Computed values

| compound | space group | theory | remark | result |
|---|---|---|---|---|
| CuNbN2 | R-3m | PET-OMAD-S (machine-learned potential) | - | volume of the unit cell (hexagonal axes, 12 atoms) 146.2 Å³ |
| CsRbPdC2 | P3m1 | DFT (r2SCAN) | - | unit cell volume 140.3 Å³; number of formula units Z 1 |
| Ag2ZrO3 | C2/m | DFT (r2SCAN) | - | volume of the conventional unit cell 365.3 Å³; number of atoms in the cell 24 |
| Au2Cl3 | R-3c | DFT-LDA | - | unit-cell volume (hexagonal axes) 642.1 Å³; number of atoms in the cell 30 |
| TaZr2NbSi4 | Pmmm | DFT (PBE) | - | unit-cell volume 135.4 Å³; number of formula units Z 1; volume per atom 16.93 Å³ |
| gamma-titanium monohydride | P4_2/mmc | DFT (PBEsol) | - | conventional cell volume (Z = 2) 38.66 Å³ |
| Cr3Al | Pm-3n | MACE-MPA-0 (machine-learned potential) | - | unit cell volume 98.68 Å³; number of atoms in the cell 8 |
| Ti5MoCo4 | P4/mmm | EAM (force field) | - | unit cell volume (Z = 1) 147.4 Å³ |
| ordered Hf0.5Zr0.5O2 | Cmmm | DFT-LDA | - | cell volume (12 atoms) 147.4 Å³ |
| TaMn2B4 | Immm | DFT (r2SCAN) | - | unit cell volume (Z = 2) 123.6 Å³ |
| LiBaOH | P4/nmm | SevenNet-l3i5 (machine-learned potential) | - | cell volume 122.0 Å³; number of formula units Z 2; volume per atom 15.25 Å³ |
| WSi2O7 | Pa-3 | r²SCAN+rVV10 | - | unit cell volume (Z = 4) 562.8 Å³; volume per atom 14.07 Å³ |
| SrThCl6 | R-3 | DFT (r2SCAN) | - | unit-cell volume (hexagonal axes, Z = 3) 786.7 Å³ |
| TiS (titanium monosulfide) | P6_3/mmc | vdW-DF2 | - | volume of the conventional unit cell 65.02 Å³; number of atoms in the cell 4 |
| La2Ni3MnSi4 | P-4m2 | hybrid DFT (HSE06) | doubtful | unit-cell volume (10 atoms) 167.7 Å³ |
| HfTi2GeO8 | Imm2 | hybrid DFT (HSE06) | - | unit cell volume 254.1 Å³; number of formula units Z 2; volume per atom 10.59 Å³ |
| HfTa2NbO8 | Imm2 | DFT (PBEsol) | - | conventional cell volume 285.0 Å³; number of formula units Z 2 |
| AlB2N3 | P3m1 | PBEsol+D3 | - | volume of the unit cell 44.24 Å³; number of atoms in the cell 6 |
| Mg2Ag5Au | Pbam | DFT (r2SCAN) | - | unit cell volume 278.7 Å³; number of formula units Z 2 |
| RbSbF6 (rubidium hexafluoroantimonate) | R-3 | AM05 | - | unit cell volume (hexagonal axes, 24 atoms) 427.8 Å³; volume per atom 17.82 Å³ |
| TiVS4 | I41md | DFT (PBEsol) | - | volume of the conventional unit cell (24 atoms) 426.6 Å³; volume per atom 17.77 Å³ |
| Cs2YbBrCl3 | Cmme | hybrid DFT (HSE06) | - | unit cell volume 1054 Å³; number of atoms in the cell 28 |
| Pt4SiGe3 | Pm | MACE-MPA-0 (machine-learned potential) | - | conventional cell volume 130.9 Å³; number of formula units Z 1; volume per atom 16.36 Å³ |
| TiF2 (titanium difluoride) | Fm-3m | MACE-MPA-0 (machine-learned potential) | - | cell volume 140.7 Å³; number of formula units Z 4; volume per atom 11.72 Å³ |
| AgCuAlGaSe4 | Pm | DFT (PBEsol) | - | volume of the conventional unit cell 182.1 Å³; number of atoms in the cell 8 |
| K2Sn4SeS7 | P1 | hybrid DFT (HSE06) | - | volume of the conventional unit cell 432.1 Å³; number of formula units Z 1 |
| SrCa2Zn2Ga7 | R-3m | DFT (PBEsol) | doubtful | unit cell volume (hexagonal axes) 698.2 Å³; number of atoms in the cell 36 |
| K2PbI4 | C2/m | BLYP | - | cell volume V 704.3 Å³; number of formula units Z 2; volume per atom 50.30 Å³ |
| WGaI6 | F-43m | WC | - | cell volume V 1259 Å³; number of atoms in the cell 32 |
| YInAl2N4 | Cm | PET-OMat-S (machine-learned potential) | - | volume of the conventional unit cell (Z = 2) 183.7 Å³; volume per atom 11.48 Å³ |
| V2RhPt5 | Pbam | DFT (r2SCAN) | - | cell volume 233.1 Å³; number of atoms in the cell 16; volume per atom 14.57 Å³ |
| Y3Sc2InSb6 | P3m1 | DFT (PBEsol) | - | cell volume V (12 atoms) 325.4 Å³ |